Calculations on Ag1 B1 S4 Zn2 in I4̄, tetragonal with DFT (r2SCAN) yield a net magnetic moment of 0.00 μB/atom.